crystal & space group & functional & remark & result \\
\hline
CaIrFeGe$_2$ & F222 & PBEsol & doubtful: it relaxed to a cell whose proportions differ from the given one's by over 8% & cell volume V 338.0 Å³; number of formula units Z 4; volume per atom 16.90 Å³ \\
Ca$_2$Au$_2$AsSb & P3m1 & r²SCAN & - & cell volume V 143.3 Å³; number of formula units Z 1; volume per atom 23.89 Å³ \\
MnP-type ZrTe & Pnma & mBEEF & - & cell volume V 193.4 Å³; number of atoms in the cell 8 \\
FeCoNi$_5$Pt & Immm & MACE-MPA-0 (machine-learned potential) & - & cell volume V 188.7 Å³; number of formula units Z 2 \\
ZnNi$_2$Ga & Fm$\bar{3}$m & MACE-MPA-0 (machine-learned potential) & - & cell volume V (16 atoms) 195.7 Å³; volume per atom 12.23 Å³ \\
arsenic selenide & P2$_1$/c & PBE+D3(BJ) & - & cell volume V (Z = 4) 481.2 Å³ \\
tantalum tetratelluride & P4/mcc & PBE & - & cell volume V (10 atoms) 304.1 Å³; volume per atom 30.41 Å³ \\
CoTh$_2$N$_3$ & Immm & r²SCAN & - & cell volume V 169.1 Å³; number of formula units Z 2 \\
I6PuSr & C2/c & r²SCAN+rVV10 & - & cell volume V (Z = 4) 1450 Å³; volume per atom 45.30 Å³ \\
ordered Nb$_{0.5}$Ta$_{0.5}$W & Cmm2 & rev-vdW-DF2 & - & cell volume V 134.8 Å³; number of atoms in the cell 8 \\
Mn$_3$Co$_2$Pt$_5$ & P2/m & SevenNet-l3i5 (machine-learned potential) & - & cell volume V (Z = 1) 140.6 Å³ \\
Mg2YCP & P4mm & PBEsol & - & cell volume V 88.65 Å³; number of formula units Z 1; volume per atom 17.73 Å³ \\